DFT results

DFT-HSE06 predicts that SrSnN$_{2}$ [I$\bar{4}$2d, tetragonal] has a calculated minimum direct band gap of 2.18 eV, a calculated band gap in the presence of spin-orbit coupling of 2.18 eV and a calculated smallest direct gap including spin–orbit coupling (SOC) of 2.18 eV.
DFT-PBEsol predicts that SrO$_{2}$ [Immm, orthorhombic] has a wavenumber of the lowest-lying optical phonon at the Brillouin zone centre (negative if imaginary) of 183.6 cm-1.
r2SCAN with the coupling to phonons gives ZrTi$_{2}$N [Cmmm, orthorhombic] a Sommerfeld coefficient γ (r2SCAN, SOC-corrected where applicable) of 4.25 mJ/(mol K²).
DFT-HSE06 predicts that LaBi$_{2}$O$_{4}$I (102) [P4/mmm, tetragonal] (terminated by O over O and LaBi$_{2}$I, from the bulk band edges) has a VBM depth below vacuum of 6.02 eV.
r2SCAN+U predicts that FeHfTaO6 [P4_2nm] has an electron DOS effective mass of 10 m_0, an effective DOS N$_{c}$ (T = 300 K) of 8e+20 per cm³, an energy separation to the next conduction band of the same spin of 0.00 eV, a hole effective mass of 2.1 m_0, a density of states effective mass of holes of 2.1 m_0 and a N$_{v}$ at 300 K of 7.5e+19 per cm³.
r2SCAN+U gives BaIn2UBr8 [P2/m] an electron DOS effective mass of 9.0 m_0, an effective DOS N$_{c}$ (T = 300 K) of 6.8e+20 per cm³, an energy separation to the next conduction band of the same spin of 0.03 eV, an energy separation to the opposite-spin conduction band minimum of 1.06 eV, a hole effective mass of 2.9 m_0 and a density of states effective mass of holes of 1.8 m_0.
r2SCAN+rVV10 and r2SCAN gives Tl$_{4}$SiS$_{4}$ [Cc, monoclinic] a position of the strongest infrared absorption band of 493 cm-1, a band strength A of the most intense IR absorption of 591 km/mol, a total infrared intensity of 3702 km/mol and a maximum polar LO phonon wavenumber of 523 cm-1.
DFT (LDA) predicts that MnPd2Al4 [R-3m] has a magnetization M of 0.24 Bohr magnetons per atom.
r2SCAN+rVV10 shifted to the HSE06 gap predicts that Rb$_{2}$AgBrCl$_{3}$ [Amm2, orthorhombic] has a calculated onset–gap separation (E$_{onset}$ − E$_{gap}$) of 0.07 eV, a photon energy at which the direct absorption coefficient reaches 10 μm⁻¹ of 1.60 eV, a coefficient of direct absorption for 589 nm light of 0.00 per μm and an ideal solar conversion efficiency of a 0.5 micron thick PV cell without phonon-assisted absorption of 15.0 %.
Boltzmann equation in PET-MAD, on a structure that the potential relaxed and DFT didn't predicts that Ru$_{3}$IrSb$_{6}$As$_{3}$Te$_{3}$ [R3, rhombohedral] (temperature: 300, grain: 50) has an average lattice thermal conductivity at 300 K from the Boltzmann transport equation with a machine-learned potential of 9.81 W m⁻¹ K⁻¹, a MLIP-BTE lattice thermal conductivity κ$_{L}$ in the best-conducting direction at 300 K of 10.26 W m⁻¹ K⁻¹, a lattice thermal conductivity along the least conductive direction at 300 K (BTE, machine-learned potential) of 9.59 W m⁻¹ K⁻¹, a ratio of largest to smallest principal lattice thermal conductivity at 300 K from the phonon Boltzmann equation with a machine-learnt potential of 1.07, a Tr(κ$_{L}$)/3 of the isotope-pure crystal at 300 K from the phonon Boltzmann equation with an ML interatomic potential of 9.98 W m⁻¹ K⁻¹ and an average phonon broadening relative to mode frequency at 300 K from the BTE with a machine-learning force field of 0.32 %.
PBEsol+DMFT predicts that HfNi$_{4}$S$_{4}$ [I$\bar{4}$2m, tetragonal] (biaxially strained by -0.5% in the (110) plane) has a highest long-lived on-site d-electron moment in the paramagnetic (PM) phase of 0.484 μ_B, a largest instantaneous d-shell moment m$_{inst}$ of 1.055 μ_B and a quasiparticle mass enhancement factor m*/m$_{b}$ of 2.703.
mBEEF predicts that a vanadium substitutional on Ga in α-CuGaO$_{2}$ (dopant: V, 25%) has a total spin magnetic moment of the cell of 2 μ_B, a largest on-site spin moment of 1.933 μ_B and a median of the energy distribution of optical transitions of 5.007 eV.
DFT (LDA) gives the (101) surface of BaAl2Si2 [I4/mmm] (4.0 Å film) (remark: doubtful) a work function Φ of 4.49 eV.
r2SCAN+rVV10 predicts that HgZnTe$_{2}$ [I$\bar{4}$2d, tetragonal] has a c$_{v}$ at 298 K of 0.186 kJ/(kg K).
DFT-r2SCAN predicts that CdCo$_{2}$O$_{3}$ [P3m1, trigonal] (remark: not the ground state; without LO-TO splitting) has an ω$_{max}$(Γ) of 543 cm-1.
PET-OMat-S (machine-learned potential) predicts that a neutral vacancy on the P sublattice (VP) (3-fold site) in Ca$_{2}$Ni$_{3}$P$_{4}$ [P$\bar{4}$m2, tetragonal] (36-atom supercell, elemental reference states) has a formation energy E$_{f}$ of 1.75 eV.